DFT results

Crystal & Space group & Functional & Result \\
\hline
InPd₃Ag₃Sb & #44 & PET-OMat-S (machine-learned potential) & cell volume V (Z = 2) 287.8 Å³ \\
Al₂GaPAs₂ & #12 & PBEsol & cell volume V 211.2 Å³; number of atoms in the cell 12 \\